Computed values

formula & symmetry & system & functional & remark & result \\
\hline
TiCo3Zn2 & Cmmm & - & r2SCAN & metallic, and in good metals electrons carry most of the heat & bulk over shear modulus 1.62; longitudinal sound speed 5.75 km/s; transverse sound speed 3.35 km/s; mean sound speed 3.72 km/s; Debye temperature 481 K; minimum lattice thermal conductivity 1.3 W/(m K) \\
La3Pd4As4 & Immm & - & r2SCAN & - & unscreened plasma energy of free electrons 2.46 eV; least unscreened plasma energy over polarisations 1.21 eV; lowest plasmon 12.88 eV; sunlight absorbed by an opaque piece 54 %; daylight through a 10 nm film 35 %; width of hyperbolic range 0.21 eV \\
Tl3LaPu2Te6 & C2/m & - & r2SCAN+rVV10 shifted to the HSE06 gap & - & refractive index at 589 nm (nearly perpendicular to the ab plane) 3.14; refractive index at 589 nm (along b) 3.34; refractive index at 589 nm (at 6° from a) 3.36 \\
Pd2CrO6 & P-1 & (01-1) surface, terminated by 3 O over Pd2Cr, from the bulk band edges & HSE06 & - & surface ionization energy 8.78 eV \\
tin carbide & R3m & - & PBEsol & doubtful & mean electronic relative permittivity 10.14; long-wavelength refractive index (mean over directions) 3.185 \\
enargite-type Cu3SbS4 & - & - & r2SCAN & - & mean on site force constant (Cu) 64 N/m; mean on site force constant (Sb) 206 N/m; mean on site force constant (S) 128 N/m \\
Rb2Ti2Se5 & C2/c & - & r2SCAN+rVV10 & - & mean Bader charge (Rb) 0.80 e; mean Bader charge (Ti) 1.71 e; mean Bader charge (Se) -1.00 e \\
Sc(SO4)Cl & P4/nmm & - & HSE06 & - & calculated band gap 5.84 eV \\
PtRhO2 & R-3m & - & r2SCAN & - & states at the Fermi level per eV per atom of its element (Pt 5d) 0.26; states at the Fermi level per eV per atom of its element (Rh 4d) 0.012; states at the Fermi level per eV per atom of its element (O 2p) 0.009 \\
HfNi2Ir & P4/mmm & - & r2SCAN & - & plasma frequency 3.99 eV; rms Fermi velocity 3.53 ×10⁵ m/s; resistivity times mean free path 13.4 ×10⁻¹⁶ Ω m²; lowest plasma frequency 3.78 eV; highest plasma frequency 4.38 eV; resistivity times mean free path along best axis 9.66 ×10⁻¹⁶ Ω m² \\
SrZnF4 & P2_1/c & - & r2SCAN & - & energy above hull 52 meV/atom; cohesive energy 4.49 eV/atom; density 4.61 g/cm³ \\
KCaSb & P4/nmm & - & r2SCAN0 & - & calculated smallest direct gap 3.243 eV; median energy of the optical transitions 5.077 eV \\
bilayer with Bi2Te2Se on top of MoTeS & - & - & HSE06 with r2SCAN's spin-orbit shift & - & calculated lower sheet's gap 1.49 eV \\
Rb2LiCuCl4 & Fddd & - & HSE06 & - & calculated band gap 4.27 eV \\
KPr(SO4)2 & P-1 & - & r2SCAN & - & isochoric specific heat at 298 K 0.535 J/(g K) \\
CsCo2AsBr8 & R-3 & - & r2SCAN+U+rVV10 & - & field gradient Vzz (Cs) 5.11 ×10²¹ V/m²; field gradient's asymmetry (Cs) 0.00; quadrupole coupling size (Cs) 0.424 MHz; highest NQR line (Cs) 0.091 MHz; field gradient Vzz (Co) 1.01 ×10²¹ V/m²; field gradient's asymmetry (Co) 0.00 \\